Simulation summary

crystal, space group, system, theory, remark, V/N [Å^3/atom]
Ge0.933Cd0.067Te, R3m, random alloy, r²SCAN+rVV10, "The semilocal gap was 0.08 eV narrower at other k-points than at the end members' valleys, so the gap is too wide by about that", 27.2